Calculated properties

Crystal	Space group	Theory	Result
HfTiN2Cl2	P2/c	r²SCAN+rVV10	volume of the conventional unit cell 215.0 Å³; number of atoms in the cell 12
Na8Mg2In4SnGeTeSe4S11	P1	r²SCAN	conventional cell volume 880.6 Å³; number of atoms in the cell 32; volume per atom 27.52 Å³
dry ice (CO2)	-	HSE06+D3	volume of the unit cell (Z = 4) 183.0 Å³; volume per atom 15.25 Å³
Sn2Si3C3	Pm	r²SCAN	cell volume (8 atoms) 121.3 Å³
KBa4Ta3S12	P1	r²SCAN+rVV10	conventional cell volume 1232 Å³; number of formula units Z 2
SrAl6	P4/mmm, no. 123	r²SCAN	volume of the unit cell 154.4 Å³; number of atoms in the cell 7; volume per atom 22.05 Å³
AlBiO4	Cmmm, no. 65	r²SCAN	volume of the conventional unit cell 134.2 Å³; number of formula units Z 2
weissbergite (TlSbS2)	-	HSE	volume of the unit cell 459.9 Å³; number of formula units Z 4
Zr3InN	Cmcm	r²SCAN	volume of the unit cell 370.8 Å³; number of formula units Z 4
C10H6Br2AuI4N2	P-1, no. 2	rVV10	volume of the unit cell (Z = 1) 449.3 Å³
MgCdAg2Sc2Te6	P1, no. 1	PET-OMat-S (machine-learned potential)	cell volume V 419.2 Å³; number of formula units Z 1
KLiS	P4/nmm	r²SCAN	unit cell volume 129.1 Å³; number of atoms in the cell 6; volume per atom 21.52 Å³
PtCuAl4	P4/mmm, no. 123	PET-MAD-S 1.6 (machine-learned potential)	unit cell volume (6 atoms) 99.94 Å³
FePtGe2	Pmc21	r²SCAN	volume of the conventional unit cell 120.9 Å³; number of formula units Z 2
MnPtF6	R-3, no. 148	r²SCAN	unit-cell volume (hexagonal axes, Z = 3) 318.2 Å³
TiW	Pmmn, no. 59	r²SCAN	cell volume V (Z = 4) 130.1 Å³
VMnIn2	F-43m, no. 216	HSE	unit cell volume 336.3 Å³; number of formula units Z 4
Cu6HfTaTe7I	R3m, no. 160	r²SCAN+rVV10	unit cell volume (hexagonal axes, Z = 3) 1233 Å³; volume per atom 25.68 Å³
P8TeSe11	P1, no. 1	rev-vdW-DF2	unit cell volume 498.4 Å³; number of formula units Z 1; volume per atom 24.92 Å³
Cs2Ta2Te3S3	Amm2, no. 38	r²SCAN+rVV10	volume of the unit cell 627.6 Å³; number of formula units Z 2; volume per atom 31.38 Å³
Ni15CoSi8O32	C2/m, no. 12	r²SCAN+U	conventional cell volume (112 atoms) 1048 Å³
VOCl	Pmmn, no. 59	r²SCAN+U	unit-cell volume (Z = 2) 102.8 Å³
Ca2Pt2GaGe3	Cm, no. 8	r²SCAN	volume of the unit cell (16 atoms) 304.0 Å³
WHf2SiO8	Pm, no. 6	PET-OMat-S (machine-learned potential)	unit cell volume 137.4 Å³; number of formula units Z 1